Calculated properties

caesium thiocyanate (CsSCN) (No. 62)
functional: vdW-DF2
unit cell volume: 442.4 Å³
number of atoms in the cell: 16
volume per atom: 27.65 Å³

Pd$_3$In (No. 166)
functional: hybrid DFT (HSE06)
unit cell volume (hexagonal axes): 192.5 Å³
number of formula units Z: 3

foordite (tin niobate)
functional: DFT-PBEsol
unit cell volume (36 atoms): 464.0 Å³

carborundum (SiC) (No. 166)
functional: DFT (LDA)
unit cell volume (hexagonal axes, Z = 6): 129.1 Å³
volume per atom: 10.76 Å³

Hf$_2$TiVO$_8$ (No. 8)
functional: MACE-MPA-0+D3(BJ) (machine-learned potential)
unit cell volume (Z = 2): 320.9 Å³

InGaNAs (I212121)
functional: DFT-PBE
unit cell volume (16 atoms): 310.6 Å³
volume per atom: 19.41 Å³

Y2PdPt5 (Pbam)
functional: DFT (r2SCAN)
unit cell volume: 275.0 Å³
number of atoms in the cell: 16

As$_2$SeSBr$_2$ (No. 6)
functional: PET-OMat-S+D3(BJ) (machine-learned potential)
unit cell volume: 154.3 Å³
number of formula units Z: 1

Pt$_2$S$_2$SeTe (No. 11)
functional: PET-OMat-S (machine-learned potential)
remark: doubtful: it relaxed to a cell whose proportions differ from the given one's by over 8%
unit cell volume: 279.9 Å³
number of formula units Z: 2
volume per atom: 23.32 Å³

Ce$_2$Pd$_2$In (No. 127)
functional: DFT (r2SCAN)
unit cell volume (Z = 2): 235.7 Å³

LuScNb$_2$Si$_2$ (No. 51)
functional: PET-OMAD-S (machine-learned potential)
unit cell volume (Z = 2): 224.5 Å³

K$_2$Cd$_2$SPo$_2$ (No. 12)
functional: DFT-PBEsol
unit cell volume (14 atoms): 474.4 Å³